r²SCAN run on Ba2Sr5Ca5 (space group C2/m) finished: modulus of elasticity in shear = 5.6 GPa, elastic modulus (E) = 14.6 GPa, Poisson's coefficient ν = 0.31, density ρ = 2.42 g/cm³, incompressibility K = 12.7 GPa, A^U = 4.0
r2SCAN+rVV10 run on Ba5RhBi2 (space group Pbam) finished: modulus of elasticity in shear = 15.7 GPa, elastic modulus (E) = 39.8 GPa, Poisson's coefficient ν = 0.27, density ρ = 6.33 g/cm³, incompressibility K = 27.7 GPa, A^U = 0.45
r²SCAN run on Y2Ru3Ga4 (space group Fmmm) finished: modulus of elasticity in shear = 37.9 GPa, elastic modulus (E) = 102 GPa, Poisson's coefficient ν = 0.35, density ρ = 7.81 g/cm³, incompressibility K = 113 GPa, A^U = 2.1
r²SCAN run on Mg3Ru (space group Pmmn) finished: modulus of elasticity in shear = 35.4 GPa, elastic modulus (E) = 92.6 GPa, Poisson's coefficient ν = 0.31, density ρ = 4.20 g/cm³, incompressibility K = 79.5 GPa, A^U = 1.1
r²SCAN run on Nb2PdSn (space group P2_1/m) finished: modulus of elasticity in shear = 48.2 GPa, elastic modulus (E) = 130 GPa, Poisson's coefficient ν = 0.35, density ρ = 9.36 g/cm³, incompressibility K = 140 GPa, A^U = 0.49
r²SCAN run on Ag2HgGeSe2S2 (space group C2) finished: modulus of elasticity in shear = 14 GPa, elastic modulus (E) = 39 GPa
r²SCAN run on Dy6Mn23 (space group Fm-3m) finished: modulus of elasticity in shear = 60 GPa, elastic modulus (E) = 139 GPa
r²SCAN run on NiP (space group Cmc2_1) finished: modulus of elasticity in shear = 79 GPa, elastic modulus (E) = 206 GPa
r2SCAN+rVV10 run on rock-salt EuS (space group Fm-3m) finished: modulus of elasticity in shear = 42.7 GPa, elastic modulus (E) = 103 GPa, Poisson's coefficient ν = 0.20, density ρ = 6.15 g/cm³, incompressibility K = 57.3 GPa, A^U = 0.98 [measured: density = 5.75 g/cm³ (cubic), bulk modulus = 60 GPa]
r²SCAN run on Ni6SiS2 (space group I4mm) finished: modulus of elasticity in shear = 70 GPa, elastic modulus (E) = 182 GPa
r²SCAN run on BaSr2(PO4)2 (space group R-3m) finished: modulus of elasticity in shear = 44 GPa, elastic modulus (E) = 115 GPa
r2SCAN+rVV10 run on La5Te4I (space group R-3m) finished: modulus of elasticity in shear = 21 GPa, elastic modulus (E) = 56 GPa